Cu(C4H4N2)(SCN) [P21]
functional: r²SCAN
NLO coefficient d_powder: 11.6 pm/V
maximum SHG coefficient d for parallel pump and harmonic polarizations: 21.7 pm/V
Miller's ratio: 0.530 pm/V

BaLa2Se4 [I-42d]
functional: r²SCAN
NLO coefficient d_powder: 6.25 pm/V
maximum SHG coefficient d for parallel pump and harmonic polarizations: 8.54 pm/V
Miller's ratio: 0.023 pm/V

Cu2ZnSiSe4 [I-4]
functional: r²SCAN
NLO coefficient d_powder: 29.5 pm/V
maximum SHG coefficient d for parallel pump and harmonic polarizations: 40.3 pm/V
Miller's ratio: 0.074 pm/V

Ho₃GaO₆ [#36]
functional: r²SCAN
NLO coefficient d_powder: 0.95 pm/V
maximum SHG coefficient d for parallel pump and harmonic polarizations: 1.68 pm/V
Miller's ratio: 0.040 pm/V

Cd₂SeS [#115]
functional: r²SCAN
NLO coefficient d_powder: 18.8 pm/V
maximum SHG coefficient d for parallel pump and harmonic polarizations: 25.7 pm/V
Miller's ratio: 0.150 pm/V

SrBiO2(NO3) [Cm]
functional: r²SCAN
NLO coefficient d_powder: 2.99 pm/V
maximum SHG coefficient d for parallel pump and harmonic polarizations: 4.51 pm/V
Miller's ratio: 0.208 pm/V

TaMnFeGe [F-43m]
functional: r²SCAN
NLO coefficient d_powder: 13.5 pm/V
maximum SHG coefficient d for parallel pump and harmonic polarizations: 18.4 pm/V
index of refraction: 5.278
Miller's ratio: 0.001 pm/V

ZnSnAsP [I212121]
functional: r²SCAN
NLO coefficient d_powder: 117 pm/V
maximum SHG coefficient d for parallel pump and harmonic polarizations: 160 pm/V
Miller's ratio: 0.090 pm/V